Computed values

At the r²SCAN level, AlAuLa (Imm2) shows an interband contribution to ε2 at 3 eV of 9.5 and an interband contribution to ε2 at 5 eV of 7.5.